First-principles data

At the r2SCAN meta-GGA level, LaIr2Al2 [P4/nmm] shows an elastic constant (C11) of 214 GPa, an elastic constant (C12) of 94.5 GPa, an elastic constant (C13) of 108 GPa, an elastic constant (C33) of 201 GPa, an elastic constant (C44) of 39.7 GPa and an elastic constant (C66) of 44.8 GPa. According to r2SCAN meta-GGA, Pt7Zn3 [C2/m] has an elastic constant (C46) of 6.4 GPa. At the r2SCAN meta-GGA level, Rh2PdPt6 [C2/m] shows an elastic constant (C46) of -62.2 GPa. According to r2SCAN meta-GGA, Y2CrO6 [C2/c] has an elastic constant (C11) of 159 GPa, an elastic constant (C12) of 115 GPa, an elastic constant (C13) of 94.9 GPa, an elastic constant (C22) of 201 GPa, an elastic constant (C23) of 87.3 GPa and an elastic constant (C33) of 188 GPa. At the r2SCAN+rVV10 level, BaGeP2 [C2/c] shows an elastic constant (C44) of 27.1 GPa, an elastic constant (C55) of 27.1 GPa, an elastic constant (C66) of 42.7 GPa, an elastic constant (C15) of 0.2 GPa, an elastic constant (C25) of 0.6 GPa and an elastic constant (C35) of 0.6 GPa. At the r2SCAN meta-GGA level, Y4IrAg3 [R-3m] shows an elastic constant (C11) of 125 GPa, an elastic constant (C12) of 66.1 GPa, an elastic constant (C13) of 59.4 GPa, an elastic constant (C33) of 140 GPa, an elastic constant (C44) of 28.7 GPa and an elastic constant (C14) of 0.3 GPa. According to r2SCAN+rVV10, Sr5SiSb2 [Pnma] has an elastic constant (C11) of 43.6 GPa, an elastic constant (C12) of 21.7 GPa, an elastic constant (C13) of 10.9 GPa, an elastic constant (C22) of 70.5 GPa, an elastic constant (C23) of 26.3 GPa and an elastic constant (C33) of 54.7 GPa. At the r2SCAN+rVV10 level, AgSe2O5 [C2/c] shows an elastic constant (C44) of 13.7 GPa, an elastic constant (C55) of 15.1 GPa, an elastic constant (C66) of 17.8 GPa, an elastic constant (C15) of 4.4 GPa, an elastic constant (C25) of -7.9 GPa and an elastic constant (C35) of 0.4 GPa.